Simulation summary

Formula  Space group  Functional  Highest Γ-point phonon frequency including LO–TO splitting [1/cm]  Static birefringence
Cu2MnTi2O8  C2/m  r2SCAN+U, with HSE06's ε∞  751  2.46